Computed values

r2SCAN+rVV10 run on HgCd₂S₃ (mercury cadmium sulfide) (No. 36) finished: calculated energy gap of the non-polar reference = 0.68 eV
r2SCAN+rVV10 run on KGdGeS₄ (No. 4) finished: calculated energy gap of the non-polar reference = 2.43 eV
r²SCAN run on Sm₃GaO₆ (samarium gallium oxide) (No. 36) (remark: 4f levels left out) finished: calculated energy gap of the non-polar reference = 2.19 eV